Cs2MnTe2 (Ibam) was studied in r2SCAN+rVV10, where its enthalpy of formation equals -1.12 eV atom⁻¹.
Within r2SCAN, LaAgAu₂ (Pmmn) is found to have a plasma energy ħω_p of 4.12 eV, a vF,rms of 5.83 ×10⁵ m/s, a ρ0λ product of 18.1 ×10⁻¹⁶ Ω m², a minimum plasma energy ħω_p of 3.08 eV, a largest principal plasma frequency of 4.83 eV and a resistivity scaling figure of merit ρλ for the best axis of 13.9 ×10⁻¹⁶ Ω m².
LaZrIn₆ (P4/mmm) was studied in r2SCAN, where its EFG Vzz (La) equals 4.56 ×10²¹ V/m², its EFG asymmetry parameter η at the La site equals 0.00, its La quadrupolar coupling constant CQ (absolute value) equals 22.7 MHz, its highest-frequency La NQR line equals 4.87 MHz, its EFG Vzz (Zr) equals -4.10 ×10²¹ V/m² and its EFG asymmetry parameter η at the Zr site equals 0.00.
CaCrO(AsO₄) (C2/c) (evaluated at temperature T = 300 K) was studied in r2SCAN+U, where its intragrain lattice thermal conductivity along a for a grain size of 100 nm equals 3.6 W/m-K, its intragrain lattice thermal conductivity along b for a grain size of 100 nm equals 3.2 W/m-K and its intragrain lattice thermal conductivity along c for a grain size of 100 nm equals 3.8 W/m-K.
barium thiosilicate (Ama2) (using the Sr₂SiS₄ cell parameters) was studied in HSE06, where its lowest zone-centre optic mode frequency (negative when imaginary) equals 41.73 cm^-1.
Within PBEsol, Sr₂CoAuC (P4/mmm) is found to have a lowest zone-centre optic mode frequency (negative when imaginary) of 29.71 cm^-1.
Within r2SCAN+U+rVV10, CsYVCl₆ (P312) is found to have an E above hull of 52 meV atom⁻¹ and a density of 2.73 g/cm^3.
Within vdW-DF-cx, full-Heusler Mn₂VAl (remark: doubtful) is found to have a magnetic moment of 0.49 μ_B/atom. As measured, Mn2VAl (Fm-3m) has a saturation moment per atom of 0.5 μB (L2_1 Heusler).
Within r2SCAN+rVV10, C12H10Br4 (P-1) is found to have an average C Bader charge of -0.01 e, an average H Bader charge of 0.06 e and an average Br Bader charge of -0.13 e.
frankdicksonite (barium fluoride) ((110)-plane biaxial strain: +0.8%) was studied in G0W0+BSE, where its binding energy of the lowest zero-momentum exciton equals 1.261 eV, its energy of the first bright exciton equals 8.612 eV and its BSE refractive index at 589 nm equals 1.574. In experiments on unstrained BaF2 (Fm-3m), the refractive index is 1.45.
MgHgSe2 (I-42d) was studied in HSE06, where its electronic dielectric constant equals 6.12, its refractive index equals 2.47, its birefringence equals 0.018, its normal-incidence reflectance below the band gap equals 0.180 and its optical polarizability equals 16.5 Å³ per formula unit.
Within HSE06, TlCeCoF₆ (P3̄1c) is found to have a size of the largest magnetic moment inside any cobalt atomic sphere of 2.66 μ_B and a size of the largest magnetic moment inside any cerium atomic sphere of 0.94 μ_B.